First-principles data

When C5H5AgN2O2 [P21/c] is calculated with r2SCAN+rVV10, the rigidity modulus is 11.4 GPa, the elastic modulus is 30.4 GPa, the lateral contraction ratio ν is 0.33, the volumetric mass density is 2.74 g/cm^3, the inverse volume compressibility is 22.1 GPa and the universal anisotropy index A^U is 3.7.
We ran r2SCAN on CuSc2O4 [P21/c] and found that its total magnetic moment per atom is 0.00 Bohr magnetons per atom.
We ran r2SCAN on scheelite-type AgTcO4 [I41/a] and found that its square root of the c-axis mean-square displacement (MSD) of Ag at 298 K is 0.132 Å, its Ag RMS displacement ⊥ c at 298 K is 0.136 Å, its square root of the c-axis mean-square displacement (MSD) of Tc at 298 K is 0.122 Å, its Tc RMS displacement ⊥ c at 298 K is 0.107 Å, its square root of the c-axis mean-square displacement (MSD) of O at 298 K is 0.147 Å and its O RMS displacement ⊥ c at 298 K is 0.133 Å.
When RhNiSr2Ge2 [Ibam, no. 72] is calculated with r2SCAN+rVV10, the d_interlayer (bulk) is 8.81 Å and the distance of closest approach between atoms of different layers is 4.44 Å.
When a CoSc4(101) slab [I4/m, no. 87] (5.9 Å thick layer) is calculated with GAM, the γ_surf is 1.68 J/m².
When α-Tl(0001)/hexagonal WS2(0001) is calculated with r2SCAN+rVV10 (remark: this method failed a lab check: work of separation), the work of interfacial separation is 0.463 J/m².
We ran r2SCAN on HfP [R3m, no. 160] and found that its reflectance (λ = 450 nm) is 41 %, its reflectance (λ = 550 nm) is 50 %, its reflectance (λ = 633 nm) is 52 % and its reflectance (λ = 650 nm) is 52 %.
When Be5Te3Se2 [I-4m2] is calculated with HSE06, the theoretical smallest valence-to-conduction band separation at the same k-point is 2.70 eV, the theoretical SOC-corrected band gap is 2.36 eV and the theoretical minimum direct band gap with spin-orbit coupling is 2.41 eV.
We ran r2SCAN on GaPd2Ca [R-3m, no. 166] and found that its Pd quadrupolar coupling constant CQ (absolute value) is 131 MHz, its highest NQR transition frequency for Pd is 39.3 MHz, its Vzz at the Ga nucleus is 10.8 ×10²¹ V/m², its asymmetry parameter of the electric field gradient at Ga is 0.00, its Ga quadrupolar coupling constant CQ (absolute value) is 44.8 MHz and its highest NQR transition frequency for Ga is 22.4 MHz.
We ran r2SCAN on Al3Mn2Si [Fd-3m, no. 227] and found that its volumetric mass density is 4.39 g/cm^3.
We ran DD-r2SCANH on CoNa5SeO2 [P4/mmm, no. 123] and found that its total magnetic moment per atom is 0.22 Bohr magnetons per atom.
When UNa2O4 [C2/m, no. 12] is calculated with r2SCAN+rVV10, the B0 is 72 GPa.